We ran PET-MAD-S 1.6 (machine-learned potential) on InAl4N2As3 (I-4m2, no. 119) and found that its K0 is 95 GPa.
When RhPd5 (P4/mmm) is calculated with r2SCAN+rVV10, the K0 is 202 GPa.